Simulation summary

* ZnHgSSe (P3m1): MACE-MPA-0+D3(BJ) (machine-learned potential) unit cell volume 97.35 Å³, number of formula units Z 1